{"compound": "MnSiN2", "space_group": "Pna21", "system": "transition: Néel", "method": "HSE06 fit to orders, Monte Carlo", "Néel point from a fit to magnetic orders with the HSE06 hybrid functional [K]": 445, "lab value": "Néel temperature = 490 K"}